Calculated properties

We ran DFT (PBEsol) on Ta₅W₃ in P4/mmm, no. 123 and found that its unit cell volume is 134.6 Å³ and its number of formula units Z is 1.